Simulation summary

According to r²SCAN+rVV10, monoclinic Na$_3$LuF$_6$ (Cm) (remark: without LO-TO splitting) has a highest phonon wavenumber at q = 0 (without LO–TO splitting) of 439 cm-1.

According to DFT (PBEsol), L12 ScAl$_3$ ((111) biaxial strain, ε$_∥$ = +2.4%, ε$_⊥$ = 0) has a phonon-limited basal-plane resistivity at room temperature of 8.430 μΩ-cm, a phonon contribution to the c-axis resistivity at room temperature of 8.184 μΩ-cm, an electron-phonon coupling constant λ of 0.245 and an electron mean free path (EMFP) at room temperature of 17.23 nm.